formula & symmetry & functional & unit cell volume (6 atoms) [Å³] \\
\hline
HfTaTe2Se2 & P2/m & rev-vdW-DF2 & 154.0 \\